[HSE03+SOC] Ta4C (space group I41/amd): conventional cell volume (Z = 4) = 311.7 Å³
[r²SCAN] orthorhombic MgB2C2 (space group Pnnm): volume of the conventional unit cell = 91.60 Å³, number of atoms in the cell = 10
[PBEsol] cubic Ca4SO3 (space group Pm-3m): unit cell volume = 128.9 Å³, number of formula units Z = 1, volume per atom = 16.12 Å³
[r2SCAN+rVV10] triclinic PbZn4SnO4 (space group P1): cell volume = 306.0 Å³, number of atoms in the cell = 20, volume per atom = 15.30 Å³
[GFN1-xTB (tight binding)] PbSe2 (space group I4/mcm): unit cell volume (12 atoms) = 279.6 Å³, volume per atom = 23.30 Å³
[r²SCAN] orthorhombic CaYCu4 (space group Imm2): unit-cell volume = 215.0 Å³, number of atoms in the cell = 12
[r²SCAN] Ca3ScNBiSb (space group C2/c): unit-cell volume (Z = 4) = 693.7 Å³
[PBEsol] half-Heusler HfPtGe (space group F-43m): unit cell volume (Z = 4) = 228.1 Å³
[r2SCAN+rVV10] KMgPdCl6 (space group C2): unit cell volume = 474.5 Å³, number of atoms in the cell = 18
[PBE] delafossite CuInO2 (space group R-3m): unit cell volume (hexagonal axes) = 173.8 Å³, number of formula units Z = 3
[r2SCAN+rVV10] orthorhombic caesium triiodide (CsI3) (space group Pnma): unit cell volume (Z = 4) = 743.0 Å³
[PBE] orthorhombic AlBNSb (space group Pmm2): volume of the conventional unit cell (Z = 1) = 59.97 Å³